| formula | symmetry | theory | result |
|---|---|---|---|
| intermetallic Y2TiPt4Al3 | P-4m2, no. 115 | r²SCAN | mean Y Bader volume 15.6 Å3; mean Ti Bader volume 10.7 Å3; mean Pt Bader volume 30.4 Å3; mean Al Bader volume 7.1 Å3 |
| Nb6RhPd | Pm-3 | r²SCAN | mean Nb Bader volume 15.9 Å3; mean Rh Bader volume 21.4 Å3; mean Pd Bader volume 20.6 Å3 |
| Na2Zn(OH)4 | P2_1/c, no. 14 | r²SCAN | mean Na Bader volume 8.2 Å3; mean Zn Bader volume 11.2 Å3; mean O Bader volume 17.0 Å3; mean H Bader volume 2.3 Å3 |
| intermetallic HfPd6Au | P4/mmm, no. 123 | r²SCAN | mean Hf Bader volume 12.3 Å3; mean Pd Bader volume 16.0 Å3; mean Au Bader volume 17.5 Å3 |
| Fr2LiCeBr6 | Fm-3m | r2SCAN+U | mean Fr Bader volume 45.0 Å3; mean Li Bader volume 4.1 Å3; mean Ce Bader volume 20.6 Å3; mean Br Bader volume 41.4 Å3 |
| Gd4C2Cl3 | Pnma, no. 62 | r²SCAN | mean Gd Bader volume 17.2 Å3; mean C Bader volume 19.5 Å3; mean Cl Bader volume 28.9 Å3 |
| intermetallic Zn7Ga6 | R-3m, no. 166 | r²SCAN | mean Zn Bader volume 14.8 Å3; mean Ga Bader volume 18.2 Å3 |
| RbCd(SCN)3 | P2_1/c, no. 14 | r²SCAN | mean Rb Bader volume 29.7 Å3; mean Cd Bader volume 15.7 Å3; mean C Bader volume 11.3 Å3; mean N Bader volume 20.0 Å3; mean S Bader volume 30.7 Å3 |